DFT results

Compound & Space group & Case & Method & Binding energy of an extra nitrogen atom to the host lattice [eV] & Relaxation volume of one N interstitial [Å^3] & Change in total cell magnetisation on addition of one nitrogen atom [μ_B] \\
\hline
AcMg$_4$Ga$_2$ & Cmmm & N in an interstitial position (N$_\text{i}$) & r2SCAN & 1.39 & -0.7 & 0.00 \\